Computed values

crystal, space group, method, result
defect chalcopyrite zinc gallium telluride, -, r²SCAN+rVV10, volume of the unit cell (14 atoms) 421.1 Å³; volume per atom 30.08 Å³
tetragonal KBaCu2Te4, "I4mm, tetragonal", r²SCAN, volume of the unit cell 472.3 Å³; number of formula units Z 2
hexagonal La3RhAg2In3, "P-62m, hexagonal", r²SCAN, cell volume (9 atoms) 226.2 Å³; volume per atom 25.13 Å³
tetragonal KCdSb, "P4/nmm, tetragonal", vdW-DF-cx, volume of the unit cell 189.7 Å³; number of atoms in the cell 6
orthorhombic Ru7RhB16, "Imm2, orthorhombic", r²SCAN, volume of the unit cell (48 atoms) 431.5 Å³; volume per atom 8.990 Å³
tetragonal CaAgBi2, "P4/nmm, tetragonal", PET-MAD-S 1.6 (machine-learned potential), volume of the unit cell (Z = 2) 216.6 Å³
tetragonal Sr2TiSnO6, "P4/mmm, tetragonal", LDA, unit cell volume (10 atoms) 123.1 Å³; volume per atom 12.31 Å³
tetragonal BaTaO3, "P4/mmm, tetragonal", r²SCAN, volume of the conventional unit cell (Z = 1) 68.50 Å³
orthorhombic ZrRuNiZn, "Pmmm, orthorhombic", PET-OMat-S (machine-learned potential), unit cell volume (Z = 1) 59.29 Å³; volume per atom 14.82 Å³
tetragonal Zn4SnSb, "P4/mmm, tetragonal", revTPSS, cell volume V 121.3 Å³; number of formula units Z 1
cubic MgGaPd2, "Fm-3m, cubic", r²SCAN, conventional cell volume 238.3 Å³; number of formula units Z 4
orthorhombic ZnSiAsP, "I212121, orthorhombic", r²SCAN, conventional cell volume (16 atoms) 322.4 Å³
RbRuF6, R-3m, HSE, "conventional cell volume (hexagonal axes, Z = 3) 411.1 Å³; volume per atom 17.13 Å³"
rhombohedral MoWB4, "R3m, rhombohedral", GGA-PBEsol, unit cell volume (hexagonal axes) 162.8 Å³; number of formula units Z 3
trigonal AlBN2, "P3m1, trigonal", r²SCAN, conventional cell volume (Z = 2) 65.40 Å³; volume per atom 8.175 Å³
rhombohedral Pb5SeTe4, "R3m, rhombohedral", LDA, volume of the conventional unit cell (hexagonal axes) 1197 Å³; number of formula units Z 3; volume per atom 39.91 Å³
monoclinic YSc3Ge4, "Cm, monoclinic", r²SCAN, cell volume (16 atoms) 320.6 Å³
AgPS, Pnma, r²SCAN, volume of the conventional unit cell 248.5 Å³; number of formula units Z 4
ScCo2Ag, P4/mmm, r²SCAN, unit cell volume 58.43 Å³; number of atoms in the cell 4
K2SrSb2O7, I4/mmm, MACE-MPA-0 (machine-learned potential), unit cell volume (Z = 2) 360.6 Å³
tetragonal Ti3NiRh2, "P4/mmm, tetragonal", r²SCAN, volume of the unit cell 85.78 Å³; number of atoms in the cell 6; volume per atom 14.30 Å³
rhombohedral Sc4Al3N7, "R3m, rhombohedral", HSE, "conventional cell volume (hexagonal axes, Z = 3) 419.0 Å³"
hexagonal SrPtSb, "P-6m2, hexagonal", GGA-PBEsol, unit cell volume (3 atoms) 78.54 Å³; volume per atom 26.18 Å³
orthorhombic calcium zirconate, -, r²SCAN+rVV10, conventional cell volume 255.8 Å³; number of formula units Z 4